First-principles data

GaPON$_2$ (Cm) | r2SCAN meta-GGA | unit cell volume: 124.7 Å³ | number of formula units Z: 2
SrMgPdSn$_2$ (F222) | DFT (PBEsol) | unit-cell volume: 486.9 Å³ | number of atoms in the cell: 20